Computed values

According to DFT (r2SCAN), LaPtCrO6 (space group P-31c) has a net spin moment of 0.0 μB per atom.

At the r2SCAN + spin-orbit coupling level, orthorhombic SnAg$_2$BaSe$_4$ (space group I222, no. 23) (remark: The undoped crystal's own electrons and holes change the coefficient by 10 μV/K or more up to 10¹⁸ per cm³ at 600 K and up to 10¹⁹ at 900 K, and the second set's often at heavier doping and lower temperature too. Those values hang on the gap, and on giving electrons and holes the same relaxation time. r2SCAN usually makes a gap too narrow. HSE06 gives these bands a gap of 0.88 eV) shows a conductivity-to-relaxation-time ratio (undoped, c direction, 300 K) of 0.00014 ×10¹⁸ per Ω m s, a conductivity-to-relaxation-time ratio (undoped, c direction, 600 K) of 0.023 ×10¹⁸ per Ω m s and a conductivity-to-relaxation-time ratio (undoped, c direction, 900 K) of 0.17 ×10¹⁸ per Ω m s.

At the SCAN+rVV10 level, a substitutional Ta impurity at the Ca site (TaCa) in infinite-layer CuCaO$_2$ (site fraction 1/8) (remark: doubtful: it includes the strain energy of another functional's geometry) shows a ΔE$_{sub}$ of 0.5 eV.

At the r2SCAN+rVV10 with HSE06 band edges level, F-43m AlP(100) on C2/m PaOBr3(10-1) shows a hole barrier from AlP into PaOBr$_3$ of 0.418 eV and an electron barrier from PaOBr$_3$ into AlP of -0.120 eV.

At the r2SCAN+U shifted to the HSE06 gap level, monoclinic Fe$_6$OF$_{11}$ (space group Cm, no. 8) shows a calculated absorption threshold measured from the band-gap energy of 0.14 eV, an energy at which direct absorption first reaches 10 per micrometre of 3.10 eV, an α$_{direct}$ at λ = 589 nm of 1.0 per μm and an ideal PCE at 0.5 μm absorber thickness (direct transitions only) of 6.5 %.

At the r2SCAN+rVV10 level, C8H12CuN4O6V2 (space group P21/c) shows a Cu 3d orbital occupancy per atom of 9.2, a DOS-weighted average of E − E$_{VBM}$ over occupied Cu 3d states of -2.26 eV, a V 3d orbital occupancy per atom of 3.0, a DOS-weighted average of E − E$_{VBM}$ over occupied V 3d states of -4.00 eV, a C 2p orbital occupancy per atom of 2.8 and a DOS-weighted average of E − E$_{VBM}$ over occupied C 2p states of -5.25 eV.

According to r2SCAN+rVV10, the CoEr6Te2(031) surface (space group Amm2, No. 38) (Er termination above 2 Er) has a WF of 3.4 eV.

At the hybrid DFT (HSE06) level, orthorhombic SnZnPt (space group Pnma, no. 62) shows a calculated band gap of 0.0 eV.